* SmPtF7 (space group P2_1/c): HSE06 (remark: 4f levels left out) calculated band gap 4.70 eV
* MgSiAsP (space group Cc), hydrogen at an interstitial site (H_i), in the growth that favours it most: r2SCAN with HSE06 band edges defect formation energy of the +1 charge state for EF at the valence band edge 0.54 eV, defect formation energy of the -1 charge state for EF at the valence band edge 3.07 eV
* Mo4S5Se3 (space group Pm): BEEF-vdW (remark: doubtful: it relaxed to a cell whose proportions differ from the given one's by over 8%) formation enthalpy -0.68 eV per atom
* CdSnHg2Se4 (1 1 0) (space group Pmn2_1), 11.4 Å film: HSE12s surface ionization potential 5.35 eV